First-principles data

compound  symmetry  system  method  remark  result
orthorhombic LiNpHfS4  Imma  -  HSE06  -  calculated band-gap energy 0.60 eV
tetragonal Ag2TaSe4  P-42m  -  r2SCAN+rVV10  -  L* (CIELAB colour) 50; CIE 1976 a* coordinate 3; colour coordinate b* -15; chroma (C*ab) 16
ZnTe  -  complex of a zinc-site vacancy and substitutional chlorine on the tellurium site  HSE06  -  (0/+1) charge transition level above the VBM 0.07 eV; (0/+1) charge transition level below the CBM 2.17 eV; (-1/0) charge transition level above the VBM 0.20 eV; (-1/0) charge transition level below the CBM 2.03 eV
monoclinic SrCoPoO5  C2/c  -  r2SCAN+U  -  V/N 14.8 Å3/atom
rhombohedral TeSe2  R-3m  -  r2SCAN with spin–orbit coupling  The undoped crystal's own electrons and holes change the coefficient by 10 μV/K or more up to 10¹⁹ per cm³ at 300 K, up to 10²⁰ at 600 K and up to 10²⁰ at 900 K, and the second set's often at heavier doping and lower temperature too. Those values, of which some even have their sign reversed, hang on the gap, and on giving electrons and holes the same relaxation time. r2SCAN usually makes a gap too narrow. HSE06 gives these bands a gap of 0.21 eV  intrinsic a-axis thermopower at 300 K -127 uV/K; intrinsic a-axis thermopower at 600 K -58 uV/K; intrinsic a-axis thermopower at 900 K -36 uV/K; thermoelectric power of the undoped crystal parallel to the c axis at 300 K -13 uV/K; thermoelectric power of the undoped crystal parallel to the c axis at 600 K 26 uV/K; thermoelectric power of the undoped crystal parallel to the c axis at 900 K 56 uV/K
SrAg2P4O12  P4/nbm  -  r2SCAN  -  P–O nearest-neighbor distance 1.49 Å; Ag–O nearest-neighbor distance 2.40 Å; Sr–O nearest-neighbor distance 2.59 Å
PbGeSi2O8  Immm  -  WC  -  calculated direct band gap 0.901 eV
trigonal KIrIO6  P312  -  r2SCAN shifted to the HSE06 gap  -  calculated excess of the optical onset over the energy gap 0.01 eV; lowest photon energy with direct absorption coefficient α_dir ≥ 10 μm⁻¹ 1.85 eV; ideal solar cell efficiency for a 0.5 μm thick absorber with direct absorption only 26.9 %
tetragonal BaSr2GaO4F  I4/mcm  -  r2SCAN  -  VB1–VB2 splitting 0.00 eV
monoclinic Y4C7  P2_1/c  substitutional nitrogen on the carbon site, 4e (0.21, 0.12, 0.95)  r2SCAN with HSE06 band edges  -  (0/+1) charge transition level above the VBM 1.17 eV; (0/+1) charge transition level below the CBM 0.01 eV
trigonal Mg3Cu2Zn2P4  P-3m1  hole carriers  HSE06 with spin–orbit coupling  -  absolute Seebeck coefficient S(T = 300 K) at doping level N = 1e+18 cm⁻³ 77 uV/K; absolute Seebeck coefficient S(T = 300 K) at doping level N = 1e+19 cm⁻³ 246 uV/K; absolute Seebeck coefficient S(T = 300 K) at doping level N = 1e+20 cm⁻³ 104 uV/K
rhombohedral Hf2SnS3Se3  R3  -  LDA  -  V/N 22.8 Å3/atom
ZnGaAlTe4  I-4  -  r2SCAN  -  calculated band-gap energy 1.59 eV
cubic Lu2Mn2O7  Fd-3m  -  r2SCAN+U  -  band gap pressure coefficient 22.4 meV/GPa; calculated volumetric deformation potential of the energy gap -4.82 eV; calculated direct-gap volume deformation potential aV -5.33 eV; slope of ln(magnetic moment) vs. ln(volume) 0.60; incompressibility K 216 GPa
tetragonal Cd4TeSe3  I-42m  (103) face  r2SCAN+rVV10  -  surface energy σ 0.59 J/m^2
Pb2SnZnS4  Pm  at 8 GPa  r2SCANh  -  calculated band-gap energy 1.07 eV